Computed values

crystal & space group & system & method & remark & result \\
\hline
Cs₂F₁₀H₄Pt & P2₁/c, #14 & - & DFT (r2SCAN) & - & E_f -2.06 eV atom⁻¹ \\
CoFeRhSe4 & P4122 & - & hybrid DFT (HSE06) & - & computed smallest direct gap 1.30 eV \\
InMg₄Sn₃ & Pmmm, #47 & - & DFT (r2SCAN) & - & elastic stiffness constant C11 92.1 GPa; elastic stiffness constant C12 32.2 GPa; elastic stiffness constant C13 31.4 GPa; elastic stiffness constant C22 65.5 GPa; elastic stiffness constant C23 51.4 GPa; elastic stiffness constant C33 62.7 GPa \\
lithium niobate-type magnesium metatitanate & - & - & PBEsol+DMFT & - & maximum PM-phase persistent d-shell moment 0.032 μB; largest equal-time local magnetic moment of any d shell 1.173 μB \\
YCl3 & C2/m & holes & r2SCAN + SOC & - & largest ratio of power factor to scattering time at 300 K 8.1 ×10¹⁰ W/(m K² s); largest ratio of power factor to scattering time at 600 K 15 ×10¹⁰ W/(m K² s); largest ratio of power factor to scattering time at 900 K 19 ×10¹⁰ W/(m K² s) \\
Mg5Zn3 & I4/mcm & - & DFT (r2SCAN) & - & interband part of Im ε(ω) at a photon energy of 3 eV 4.2; interband part of Im ε(ω) at a photon energy of 5 eV 1.1 \\
europium trifluoride & Pnma, #62 & - & hybrid DFT (HSE06) & - & computed smallest direct gap 4.98 eV \\
CdIn₂MgPt₂ & P-4m2, #115 & +1% biaxial strain parallel to (001) & PET-OMAD-S (machine-learned potential) & - & V/N 21.3 Å³/atom \\
NbMo2C2 & R-3m & spin-orbit: if heavy & isotropic Eliashberg theory in r2SCAN & - & superconducting critical temperature Tc from the isotropic Eliashberg equations 8.9 K \\
BaPtSn & C2/m & - & DFT (r2SCAN) & - & electric field gradient Vzz at Ba -7.04 ×10²¹ V/m²; (Vxx − Vyy)/Vzz at the Ba site 0.12; magnitude of CQ(Ba) 40.2 MHz; Ba NQR frequency ν_NQR (highest line) 20.1 MHz; electric field gradient Vzz at Sn 15.6 ×10²¹ V/m²; (Vxx − Vyy)/Vzz at the Sn site 0.81 \\
silver tetrathiophosphate & Pmn2₁, #31 & chromium at the silver position (site 1 of 2), sublattice concentration 1/12 & DFT (PBEsol) & - & net spin magnetic moment per cell 5 μB; max. atomic spin moment ms 3.581 μB \\
F₈Ge₃ & P2₁/c, #14 & - & r2SCAN+rVV10 & - & shear modulus 18.6 GPa; Young's modulus 46.5 GPa; transverse contraction ratio 0.25; theoretical density 4.29 g/cm³; bulk modulus (K) 30.0 GPa; universal anisotropy index A^U 0.72 \\
ZnSn2O5 & Cmcm & Al on Sn's site & r2SCAN with HSE06 band edges & - & unpaired-spin count for q = +1 0.00; unpaired-spin count for q = 0 1; unpaired-spin count for q = -1 0.00 \\
Pb3U2Se8 & C2/m & - & r2SCAN+rVV10 & - & lead 6s occupation number per atom 1.9; centre of gravity of the occupied Pb 6s states with respect to the top of the valence band -6.96 eV; lead 6p occupation number per atom 1.6; uranium 6d occupation number per atom 2.6; uranium 5f occupation number per atom 2.8; centre of gravity of the occupied U 5f states with respect to the top of the valence band -0.91 eV \\
bismuth indate & Pnma, #62 & conduction-band electrons & r2SCAN + SOC & - & S at carrier concentration 1e+18 cm⁻³ and T = 600 K -661 uV/K; S at carrier concentration 1e+19 cm⁻³ and T = 600 K -464 uV/K; S at carrier concentration 1e+20 cm⁻³ and T = 600 K -274 uV/K; S at carrier concentration 1e+21 cm⁻³ and T = 600 K -116 uV/K \\
CsF₁₁Pa₂ & Ibam, #72 & - & DFT (r2SCAN) & - & formation energy relative to the convex hull 24 meV/atom; cohesive energy 5.58 eV atom⁻¹; theoretical density 4.05 g/cm³; formation enthalpy with spin-orbit coupling -3.949 eV atom⁻¹ \\
Au₂InSb & P-6m2, #187 & - & MS-B86bl & - & electronic density of states near the Fermi level (within about 0.2 eV) 0.332 states/eV per atom; average vF 9.721 10⁵ m/s \\
LaO₉V₃ & C222₁, #20 & - & DFT (r2SCAN) & signs depend on the cell's orientation & d14 coefficient for second-harmonic generation -2.25 pm/V \\
double perovskite La₂LiO₆Re & - & - & DFT (r2SCAN) & - & B0 106 GPa \\
S₂Sc₂Se & Immm, #71 & - & DFT (r2SCAN) & - & r2SCAN phonon thermal conductivity in the a direction at 300 K from Boltzmann transport theory 12.73 W m⁻¹ K⁻¹; b-axis κl at T = 300 K obtained by solving the BTE with the r²SCAN functional 9.78 W m⁻¹ K⁻¹; κL along c at 300 K (r2SCAN-BTE) 7.66 W m⁻¹ K⁻¹; Λ50 at 300 K (phonon BTE, r2SCAN) 37.0 nm; average lattice thermal conductivity κL at 300 K without isotope scattering (Boltzmann transport equation, r2SCAN) 10.20 W m⁻¹ K⁻¹; 4ph scattering rate Γ_4ph normalised by the total rate for heat-carrying modes at 300 K (BTE with r2SCAN force constants) 12.6 % \\
Ag₁₂Ga₃Sn & P4/mmm, #123 & lead at the gallium position (site 2 of 2), sublattice concentration 1/6 & optB86b-vdW & doubtful: it includes the strain energy of another functional's geometry & substitution energy 0.58 eV \\
Ta6Mo & R-3m & W substituting for Ta (next to 3 Mo and 11 Ta), 1 in 24 & DFT (r2SCAN) & - & cell length a 4.644 angstrom; c-axis length 19.75 angstrom; mean distance between the dopant and its 14 nearest neighbours 3.010 angstrom; volumetric strain based on volume per atom -0.544 % \\
AlGaO₃ & R32, #155 & chlorine at the oxygen position, Wyckoff 9d, x = 0.32, y = 0, z = 0, optimal growth conditions for forming this defect & r2SCAN with HSE06 band edges & further charges may be stable & formation energy for EF in the middle of the band gap 2.80 eV \\
Ac₂MnO₆Zn & C2/m, #12 & - & r2SCAN+U & - & magnitude of CQ(Mn) 0.951 MHz; Mn NQR frequency ν_NQR (highest line) 0.274 MHz; electric field gradient Vzz at Ac -6.59 ×10²¹ V/m²; (Vxx − Vyy)/Vzz at the Ac site 0.95 \\
CSY₂ & R-3m, #166 & - & hybrid DFT (HSE06) & - & computed Eg 0.45 eV \\
ML WS₂ covered by amorphous Si₀.₆Ta₀.₄O₁.₆N₀.₄ & - & - & r2SCAN with hybrid band edges & a learned potential made the glass; this method failed its lab check & ΔEc (insulator relative to the semiconductor) 1.044 eV; ΔEv (semiconductor relative to the insulator) 2.334 eV \\
Al₆AsGa₂N₄Sb₃ & Cm, #8 & +4.5% uniaxial deformation along [010], cell otherwise fixed & DFT (r2SCAN) & doubtful & total energy per atom referenced to zero strain 11.04 meV/atom \\
AlCu₄ScTiZn & P4/mmm, #123 & - & DFT (r2SCAN) & - & reflectance trough wavelength 490 nm; reflectivity at the bottom of the spectral dip 36 % \\
GaP/Al₀.₁₈₇₅Ga₀.₈₁₂₅As₀.₃₁₂₅P₀.₆₈₇₅ heterojunction (substrate: GaP(001)) & - & - & HSE06 + SOC & - & ΔEc (second layer relative to the first layer) -0.106 eV; ΔEv (first layer relative to the second layer) -0.153 eV; computed bandgap of the first layer 2.22 eV; computed bandgap of the second layer 1.96 eV \\
AgAlHg₂Se₄ & I-42m, #121 & - & the RPA on the bulk modulus (on r2SCAN's orbitals) & - & RPA bulk modulus 56.8 GPa \\
PtZnSi & Pnma & - & DFT (r2SCAN) & - & width of the hyperbolic region 0.00 eV; mean ε2 over 800–2500 nm (interband only, no Drude term) 28 \\
CsCl-type GaIr & - & hole transport & r2SCAN + SOC & The undoped crystal's own electrons and holes change the coefficient by 10 μV/K or more up to 10²¹ per cm³ at 300 K, up to 10²¹ at 600 K and up to 10²¹ at 900 K, and the second set's often at heavier doping and lower temperature too. Those values, of which some even have their sign reversed, hang on the overlap, and on giving electrons and holes the same relaxation time & S at carrier concentration 1e+18 cm⁻³ and T = 300 K 0 uV/K; S at carrier concentration 1e+19 cm⁻³ and T = 300 K 0 uV/K; S at carrier concentration 1e+20 cm⁻³ and T = 300 K 0 uV/K; S at carrier concentration 1e+21 cm⁻³ and T = 300 K 0 uV/K \\